DFT results

Crystal & Space group & Theory & Remark & Result \\
\hline
Nb$_{3}$W$_{4}$Mo intermetallic & P4/mmm & r2SCAN meta-GGA & - & volume of the unit cell 132.7 Å³; number of formula units Z 1 \\
AgH$_{2}$OCl & Pmma & TM & doubtful: it relaxed to a cell whose proportions differ from the given one's by over 8% & cell volume (10 atoms) 134.9 Å³ \\
Nb6NiPt & Pm-3 & HSE06 hybrid DFT & - & conventional cell volume 133.2 Å³; number of formula units Z 1 \\
TaSeS & P2/m & rVV10 & - & volume of the conventional unit cell (12 atoms) 259.3 Å³ \\
BaInGeH & P3m1 & r2SCAN meta-GGA & - & volume of the conventional unit cell 95.80 Å³; number of formula units Z 1 \\
niobium vanadium oxide (NbVO$_{5}$) & P4/nmm & r2SCAN meta-GGA & - & unit cell volume 186.8 Å³; number of formula units Z 2; volume per atom 13.34 Å³ \\
Hf$_{3}$S$_{2}$Se$_{2}$Te$_{2}$ & C2/m & PBE+D3(BJ) & - & unit-cell volume (18 atoms) 458.3 Å³ \\
ilmenite-type MgGeO$_{3}$ & R$\bar{3}$ & DFT-LDA & - & cell volume V (hexagonal axes, 30 atoms) 285.1 Å³; volume per atom 9.503 Å³ \\
Gd$_{5}$Si$_{3}$C & P6$_{3}$/mcm & PBE+U & - & unit-cell volume 415.8 Å³; number of formula units Z 2 \\
CuGa$_{3}$As$_{2}$Se$_{2}$ & P$\bar{4}$m2 & r2SCAN meta-GGA & - & volume of the conventional unit cell 178.6 Å³; number of atoms in the cell 8 \\
Mg2Zn3O5 & I-4m2 & PBE+D3(BJ) & - & unit cell volume 243.8 Å³; number of formula units Z 2 \\
ordered Sn$_{0.125}$Si$_{0.375}$Ge$_{0.5}$ & R3m & SevenNet-0 (machine-learned potential) & - & unit cell volume (hexagonal axes) 565.0 Å³; number of atoms in the cell 24 \\
YNiGe2 & Cmcm & r2SCAN meta-GGA & - & volume of the unit cell 281.4 Å³; number of atoms in the cell 16 \\
cobalt aluminum silicide (Co$_{4}$Al$_{3}$Si) & P4/mmm & PET-OMat-S (machine-learned potential) & - & cell volume (8 atoms) 91.03 Å³ \\
K$_{5}$CuO$_{2}$Te & P4/mmm & OFR2 & - & volume of the conventional unit cell 250.8 Å³; number of atoms in the cell 9 \\
Ac2GeMoO8 & I-4 & r2SCAN meta-GGA & - & unit cell volume 352.8 Å³; number of formula units Z 2 \\
Ru$_{3}$Co$_{2}$Al$_{5}$ intermetallic & P4/mmm & DFT (PBEsol) & - & unit cell volume 124.8 Å³; number of formula units Z 1 \\
strontium magnesium copper silicide (SrMgCu$_{2}$Si$_{2}$) & P$\bar{3}$m1 & r2SCAN meta-GGA & - & unit cell volume (Z = 1) 109.4 Å³; volume per atom 18.24 Å³ \\
yttrium silver sulfide (YAgS$_{2}$) & P3m1 & SCAN+rVV10 & - & unit cell volume 91.71 Å³; number of atoms in the cell 4 \\
Ta$_{3}$Nb$_{2}$W$_{3}$ intermetallic & Immm & HISS & - & cell volume V 272.3 Å³; number of atoms in the cell 16 \\
B2 RuGa & - & SCAN & - & volume of the conventional unit cell 26.62 Å³; number of formula units Z 1; volume per atom 13.31 Å³ \\
gadolinium bismuth iron oxide (GdBiFe$_{2}$O$_{6}$) & Pm & r2SCAN meta-GGA & - & cell volume V (10 atoms) 122.5 Å³; volume per atom 12.25 Å³ \\
Ni$_{4}$BC & P4/mmm & DFT (PBEsol) & - & cell volume 54.17 Å³; number of atoms in the cell 6; volume per atom 9.029 Å³ \\
Cu4CrSe5 & R-3m & r²SCAN+rVV10 & - & cell volume (hexagonal axes) 1156 Å³; number of formula units Z 6 \\
KMgBi intermetallic & P4/nmm & PET-OMat-S (machine-learned potential) & - & cell volume 208.6 Å³; number of formula units Z 2 \\
CuGaOS & P2$_{1}$/c & SevenNet-0 (machine-learned potential) & doubtful: it relaxed to a cell whose proportions differ from the given one's by over 8% & volume of the conventional unit cell 273.2 Å³; number of atoms in the cell 16 \\
CaMgGeO4 & Pnma & r2SCAN meta-GGA & - & unit cell volume 358.1 Å³; number of formula units Z 4; volume per atom 12.79 Å³ \\
strontium scandium antimonide (SrScSb) & P4/nmm & GAM & - & volume of the unit cell (6 atoms) 188.3 Å³ \\
TiSiC$_{2}$ & P6$_{3}$mc & PET-MAD-S 1.6+D3(BJ) (machine-learned potential) & - & unit-cell volume (Z = 2) 92.88 Å³ \\
potassium bismuth titanium oxide (KBiTi$_{2}$O$_{6}$) & I$\bar{4}$2m & MACE-MPA-0+D3(BJ) (machine-learned potential) & - & cell volume 234.6 Å³; number of atoms in the cell 20; volume per atom 11.73 Å³ \\
Ca$_{2}$PdSn intermetallic & P4/mmm & DFT (PBEsol) & - & volume of the unit cell 95.55 Å³; number of formula units Z 1 \\
Na₂LiGaP₂ & P4̄m2, tetragonal & HSEsol & - & unit cell volume 108.5 Å³; number of formula units Z 1 \\